Calculated properties

crystal & space group & case & functional & result \\
\hline
tetragonal intermetallic NaAgIn$_4$Bi & P4/mmm, No. 123 & - & r2SCAN+rVV10 & magnetic moment per atom 0.0 μB per atom \\
4H-tin disulfide & - & 2D sheet, 4 layers & PBE+D3(BJ) & cleavage energy 0.3 J/m^2 \\